DFT results

Q: What does r2SCAN+rVV10 with HSE06 band edges give for bismuth silicon oxide (110) on top of lithium fluoride (100)?
A: The valence-band offset (Bi₁₂SiO₂₀ minus LiF) is 2.98 eV.

Task: estimate the DFT-HSE06 result for Al_Ti in triclinic ordered Hf₀.₈₇₅Ti₀.₁₂₅O₂ (No. 1).
Answer: acceptor level (0/-) above E_v 1.00 eV and acceptor level (0/-) below E_c 3.75 eV

Task: estimate the rVV10 result for trigonal ordered ReS₁.₂₅Se₀.₇₅ (No. 156) (with the lattice vectors of W₄S₅Se₃).
Answer: net spin moment 0.1 μB per atom

Task: estimate the DFT-r2SCAN result for orthorhombic CaCrO₈Pa₂ (No. 65).
Answer: energy above the convex hull 212 meV atom⁻¹, E_coh per atom 6.67 eV atom⁻¹, ρ 6.92 g/cm3 and formation enthalpy with spin-orbit coupling -3.266 eV atom⁻¹

Task: estimate the DFT-r2SCAN result for BaO2 (Pa-3).
Answer: ρ 4.92 g/cm3, signed distance to the hull of all other phases (positive above) 189 meV atom⁻¹ and E_coh per atom 4.47 eV atom⁻¹
Measurements on BaO2 (tetragonal, I4/mmm) find a density of 5.43 g/cm³.

Q: What does DFT-r2SCAN give for ThMo2O8 (P-3m1)?
A: The bulk modulus B is 20 GPa.

Task: estimate the DFT-r2SCAN result for tetragonal Au₄BaIn₃ (No. 123).
Answer: worst-axis ρ_0λ 24.8 ×10⁻¹⁶ Ω m²

Q: What does r2SCAN with HSE06 band edges give for Mg on Sm's site in double perovskite Sr2SmSbO6?
A: The zero-phonon line (ZPL) for electron capture at q = 0 is 4.49 eV, the relaxation energy for electron capture in charge state 0 is 1.28 eV, the average phonon energy for electron capture in charge state 0 is 54 meV, the S (Huang–Rhys, lower bound) for e⁻ capture at q = 0 is 23.7, the classical activation energy for non-radiative electron capture by a centre of charge 0 is 2.03 eV and the E_em (radiative e⁻ capture, initial charge 0) is 3.22 eV.

Q: What does DFT-r2SCAN give for rhombohedral PtRu₂Sc₄Sn (No. 166)?
A: The imaginary part of the interband dielectric function at 3 eV is 13 and the imaginary part of the interband dielectric function at 5 eV is 11.

Q: What does DFT-r2SCAN give for hexagonal AuMg₃ (10-10) (No. 194) (terminated by Mg₂Au over Mg₂Au)?
A: The workfunction is 3.6 eV.

Q: What does DFT-r2SCAN give for orthorhombic Ag₄PoSe (No. 38)?
A: The solar energy absorption of an opaque layer is 63 %, the luminous transmittance of a 10 nm thick film is 42 %, the energy width ΔE of the hyperbolic window is 0.00 eV and the average interband ε₂ between 800 and 2500 nm is 10.

Task: estimate the DFT-r2SCAN result for Zn2SiF8 (C2/m).
Answer: bulk modulus B 86 GPa

Q: What does DFT-r2SCAN give for SrCaSnN (Cmcm)?
A: The CIE L* is 71, the colour parameter a* is 3, the b* is 5 and the chroma C* is 6.

Task: estimate the r2SCAN+U+rVV10 result for monoclinic CoCsI₄Li (No. 11).
Answer: average Cs Bader charge 0.84 e, average Li Bader charge 0.91 e, average Co Bader charge 0.86 e and average I Bader charge -0.65 e

Task: estimate the r2SCAN+rVV10 with HSE06 band edges result for magnesium metagermanate (110) on top of yttrium iodide (0001).
Answer: valence-band offset (MgGeO₃ minus YI₃) -1.03 eV and conduction-band offset (MgGeO₃ minus YI₃) 0.172 eV

Q: What does DFT-r2SCAN give for monoclinic AlCoY₃ (No. 12)?
A: The ΔH_f is -0.2 eV atom⁻¹.

Q: What does DFT-r2SCAN give for monoclinic CuFePd (No. 11)?
A: The ΔH_f is 0.0 eV atom⁻¹.

Q: What does Stillinger-Weber (force field) give for trigonal HgS₆Te₂Zn₇ (No. 156)?
A: The lowest ω_opt(Γ) (< 0 if imaginary) is 26.79 1/cm.

Q: What does DFT-r2SCAN give for tetragonal NiPt₆Ru (No. 139)?
A: The cell volume per atom is 15 A^3/atom.

Q: What does DFT-r2SCAN give for monoclinic Sb₂V (No. 12)?
A: The elastic stiffness constant C11 is 182 GPa, the elastic stiffness constant C12 is 50.8 GPa, the elastic stiffness constant C13 is 14.7 GPa, the elastic stiffness constant C22 is 140 GPa, the elastic stiffness constant C23 is 60.2 GPa and the elastic stiffness constant C33 is 148 GPa.

Task: estimate the r2SCAN+U result for monoclinic BaF₆LiV (No. 5).
Answer: average vanadium spin moment with its induced spin polarisation included 2 Bohr magnetons

Q: What does DFT-r2SCAN give for perovskite LaO₃Rh (001) (terminated by 2 O over O, from the bulk band edges)?
A: The CBM depth below vacuum is 3.6 eV.

Q: What does DFT-r2SCAN give for orthorhombic NiRh₃ (No. 59)?
A: The site magnetic moment (max.) is 1.05 Bohr magnetons, the J_s is 0.68 T, the unsigned degree of spin polarisation at E_F is 7 % and the energy gain of the FM state over the most stable alternative spin configuration is 16 meV per magnetic atom.

Q: What does DFT-r2SCAN give for trigonal Cd₃HgS₂Se₂ (No. 156)?
A: The cell volume per atom is 27 A^3/atom.

Task: estimate the DFT-HSE06 result for monoclinic Cs₃Cu₂KP₂ (No. 6).
Answer: calculated minimum vertical gap between the valence and conduction bands 1.63 eV and calculated band gap including spin-orbit coupling 1.49 eV

Q: What does DFT-r2SCAN give for orthorhombic Ag₄Sc₃Zn₄ (No. 71)?
A: The DOS at E_F is 0.57 per eV per atom.

Task: estimate the r2SCAN+rVV10 result for KTlGeTe3 (P-1).
Answer: cell volume per atom 35 A^3/atom

Q: What does DFT-PBEsol give for orthorhombic BrHITl (No. 46)?
A: The bulk modulus B is 15 GPa.

Task: estimate the r2SCAN+rVV10 with HSE06 band edges result for P63/mmc BN(0001) on F-43m AlSb(111)A, fit 3.
Answer: valence-band offset (BN minus AlSb) -2.64 eV and conduction-band offset (BN minus AlSb) 1.32 eV

Q: What does DFT-HSE06 give for a (010) film of Mg2ZnSi (about 8 Å thick (on the ordered crystal's own axes), with Ca for the outermost Mg)?
A: The workfunction is 3.1 eV.

Task: estimate the HSE12s result for monoclinic NiV (No. 11).
Answer: lowest ω_opt(Γ) (< 0 if imaginary) 99.59 1/cm

Q: What does DFT-r2SCAN give for tetragonal Ge₂LaMg₄ (No. 136)?
A: The CIE L* is 80, the colour parameter a* is 1, the b* is 3 and the chroma C* is 3.